At the r²SCAN level, the Ag6GeO8S(101) surface in I4_1/amd, No. 141 (O termination above Ag) shows a work function of 6.22 eV.
According to r²SCAN, the Ga5Mn2Sc(114) surface in I4/mmm, No. 139 has a work function of 4.30 eV.
At the r²SCAN+rVV10 level, the (111) surface of Ba6Sn2NF in Fm-3m (ending in F over Ba3Sn) shows a work function of 2.73 eV.
At the r²SCAN+rVV10 level, the Mo3KSe3(11-20) surface in P6_3/m, No. 176 shows a work function of 4.09 eV.
At the r²SCAN+rVV10 level, the Bi5Pd3Sr2(010) surface in Ibam, No. 72 shows a work function of 3.74 eV.
At the r²SCAN level, the AlRh5Sc2B2(100) surface in P4/mbm, No. 127 (Sc termination above Rh) shows a work function of 4.21 eV.
According to r²SCAN, the (0001) surface of BaSn2 in P-3m1 (ending in half a plane of Ba over Sn) has a work function of 1.52 eV.
At the r²SCAN level, the BiAg3Ca4(10-11) surface in R-3m, No. 166 (Ag termination above Ca) shows a work function of 3.28 eV.
At the r²SCAN level, the PdNb9As7(11-20) surface in P-6, No. 174 (As (out of 3 As) termination above 2 Nb and Nb2As3) shows a work function of 4.09 eV.
At the r²SCAN level, the ThB4(211) surface in P4/mbm, No. 127 (B termination above B and ThB4) shows a work function of 3.79 eV.
According to r²SCAN, the (111) surface of ScGa in Cmcm has a work function of 4.08 eV.
At the r²SCAN level, the SnRh2LaGe(101) surface in P4/nmm, No. 129 (La termination above RhSn) shows a work function of 3.32 eV.
According to r²SCAN+D3(BJ), a 2D form of LuHCl in R-3m, No. 166 (3 layers) (remark: doubtful) has a work function of 3.04 eV.
According to GGA-PBEsol, the NiAs-type PdTe(10-11) surface has a work function of 4.69 eV.
At the r²SCAN+SOC level, the Ru3Sc4Si(110) surface in P4/mmm, No. 123 (6.9 Å film) shows a work function of 4.25 eV.
According to r²SCAN+rVV10, the La6Sb5Te(010) surface in C2/m, No. 12 (La2Sb2 termination above La2Sb2) has a work function of 3.45 eV.
At the r²SCAN level, the NbTi5C5(010) surface in C2/m, No. 12 (NbTi5C5 termination above NbTi5C5) shows a work function of 3.87 eV.
At the r²SCAN level, the HgCu2O4(105) surface in I4_1/amd, No. 141 (Cu (out of 3 Cu) termination above 2 O (out of HgO3) and Cu) shows a work function of 6.66 eV.
According to r²SCAN, the Ga2Ir3Mn(11-20) surface in P-3m1, No. 164 has a work function of 5.01 eV.
At the r²SCAN level, the AuMoTi2(103) surface in P4/mmm, No. 123 shows a work function of 4.17 eV.
At the r²SCAN level, the Au2LaSi2(001) surface in I4/mmm, No. 139 (half a layer of La termination above Si) shows a work function of 2.80 eV.
At the r²SCAN level, the CsCl-type AlOs(111) surface (half a layer of Os termination above Al) shows a work function of 4.91 eV.
At the r²SCAN level, the GaNbOs2(110) surface in Fm-3m, No. 225 shows a work function of 4.60 eV.
At the r²SCAN+rVV10 level, the NiSr2BON(110) surface in P4/nmm, No. 129 (no spin) shows a work function of 2.17 eV.
According to r²SCAN, the (001) surface of RhGe in Pnma (ending in Ge over Rh) has a work function of 4.57 eV.
According to r²SCAN, the (100) surface of PrOs2 in Fd-3m has a work function of 3.39 eV.
At the r²SCAN level, the Cu3BiS4(110) surface in Pmn2_1, No. 31 shows a work function of 5.56 eV.
According to r²SCAN, the ternary skutterudite Rh2Ge3Se3(11-20) surface in R-3, No. 148 (Ge2Se2 termination above Rh4Ge2Se2) has a work function of 4.87 eV.
At the r²SCAN level, the AlFe3Si2(001) surface in P4/mmm, No. 123 (Al termination above Fe) shows a work function of 3.58 eV.
According to HSE, the Ga3Nb5(101) surface in I4/mcm, No. 140 (4.5 Å film) has a work function of 4.12 eV.
According to GAM, the HfMgN2(10-10) surface in R-3m, No. 166 (5.5 Å film) has a work function of 4.13 eV.
At the r²SCAN level, the Pd13Te2(131) surface in C2/m, No. 12 shows a work function of 4.97 eV.